Simulation summary

Calculations on SnSi7C2Ge6 (space group R3m) (+0.8% biaxial strain in the (0001) plane) with DFT-r2SCAN yield an energy difference ΔE with respect to the unstrained lattice of 1.572 meV per atom and a mean in-plane stress σ$_{∥}$ (positive = tensile) of 1.711 GPa.